Calculated properties

At the HSE06 + spin-orbit coupling level, holes in Al4TiO8 (C2/m) (remark: The holes are so heavy that they may hop rather than move in bands, which the calculation assumes) shows a S (300 K, doping 1e+18 cm⁻³) of 737 μV/K, a S (300 K, doping 1e+19 cm⁻³) of 539 μV/K, a S (300 K, doping 1e+20 cm⁻³) of 342 μV/K and a S (300 K, doping 1e+21 cm⁻³) of 152 μV/K.
According to PBEsol+DMFT, RhAl5 (P4/mmm, #123) has a largest local d moment surviving at long times in the paramagnet of 0.051 μ_B, a largest instantaneous d-electron local moment of 1.097 μ_B and a m*/m_band of 1.017.